First-principles data

According to r2SCAN+rVV10, RbIr2P2 in I4/mmm has a magnetic moment per formula unit of 0.00 μB. At the r2SCAN+U level, monoclinic Ba3Co3O8 in C2/c, No. 15 shows a magnetic moment of 7.0 μB/formula unit. According to r2SCAN+D4, β-GaS has a total spin moment of 0.00 μB/formula unit. According to r2SCAN+D3(BJ)+SOC, trigonal FeMgSe in P-3m1, No. 164 (remark: another spin order may be lower) has a total magnetic moment of 2.74 μB per formula unit. According to r2SCAN+rVV10, AgAlCl5 in C2/c has a magnetic moment of 0.00 μB per formula unit. At the PBE+U level, tetragonal CdFe2O4 in I4_1/amd, No. 141 shows a net magnetic moment per formula unit of 0.00 μB. According to DFT (LDA), monoclinic S3SeSnV in Pm, No. 6 (remark: another spin order may be lower) has a net moment of 0.71 μB per formula unit. According to DFT-HSE06, Bi2SiO5 in Cmc21 has a magnetic moment of 0.00 μB/formula unit. According to r2SCAN+rVV10, tetragonal AlNaSe2 in I4/mcm, No. 140 has a net moment of 0.00 μB/formula unit. At the DFT-r2SCAN level, C14 Laves phase Re2Sc shows a net magnetic moment of 0.00 μB per formula unit. According to DFT-r2SCAN, monoclinic HNaO5Si2 in C2/m, No. 12 has a total magnetic moment of 0.00 μB per formula unit. At the DFT-HSE06 level, orthorhombic Fe7Pt in Pmmm, No. 47 (remark: another spin order may be lower) shows a total magnetic moment of 21.39 μB/formula unit. According to DFT-r2SCAN, tetragonal Au4Cs4Rb in I4/m, No. 87 (remark: the magnetic order is undecided) has a total magnetic moment of 0.60 μB per formula unit. At the DFT-r2SCAN level, Y3Au7Ga4 in C2/m shows a net magnetic moment per formula unit of 0.00 μB. At the DFT-r2SCAN level, trigonal CeLaN3Sr in P3m1, No. 156 shows a net moment of 0.00 μB per formula unit. At the DFT-r2SCAN level, Ti3CrB4 in Pmmm shows a magnetic moment of 1.27 μB/formula unit. At the SCAN level, cubic Cu6LuN8 in Fm-3m, No. 225 (remark: doubtful: the run may have ended in a false, metastable or unconverged electronic or spin state) shows a magnetic moment of 0.00 μB per formula unit. At the DFT-PBE level, monoclinic CrNaP2S7 in C2, No. 5 (remark: other calculations of this phase find no net moment) shows a net magnetic moment of 3.00 μB/formula unit. At the PBEsol+SOC level, cubic Mg3Tm in Pm-3m, No. 221 (remark: other calculations of this phase find no net moment) shows a net magnetic moment per formula unit of 1.08 μB. At the DFT-r2SCAN level, rhombohedral Al2LiNbO6 in R3, No. 146 shows a magnetic moment per formula unit of 0.00 μB. According to r2SCAN+rVV10, Cs2NaCeCl6 in Fm-3m (remark: the magnetic order is undecided) has a total spin moment of 1.0 μB/formula unit. According to DFT-PBEsol, trigonal F6NiRh in P-3, No. 147 (remark: another spin order may be lower) has a total magnetic moment per formula unit of 1.66 μB. According to r2SCANh, BaTa2O6 in Pbam has a total spin moment per formula unit of 0.00 μB. At the DFT-HSE06 level, orthorhombic K2MnTe2 in Ibam, No. 72 (remark: other calculations of this phase find no net moment) shows a total magnetic moment of 5.0 μB per formula unit. At the DFT-HSE06 level, tetragonal BeNbO4Rb in I-4, No. 82 shows a magnetic moment of 0.00 μB per formula unit. According to DFT-r2SCAN, cubic Au2F6In2Se in Fd-3m, No. 227 has a total magnetic moment per formula unit of 0.00 μB. At the DFT-r2SCAN level, orthorhombic InSn in Pmmm, No. 47 shows a net moment per formula unit of 0.00 μB. At the DFT-r2SCAN level, orthorhombic BBaH5 in Pmmn, No. 59 shows a magnetic moment of 0.00 μB per formula unit. At the DFT-r2SCAN level, CoOsF6 in R-3 (remark: other calculations of this phase find no net moment) shows a total magnetic moment per formula unit of 5.00 μB. According to DFT-HSE06, NaY(O2)2 in Fddd has a net magnetic moment of 0.00 μB/formula unit. According to DFT-r2SCAN, tetragonal Al2CoPt3 in P4mm, No. 99 (remark: doubtful; another spin order may be lower) has a net magnetic moment per formula unit of 1.34 μB. At the vdW-DF3-opt2 level, CsCl-type HoRh (remark: 4f moments left out) shows a magnetic moment per formula unit of 0.00 μB.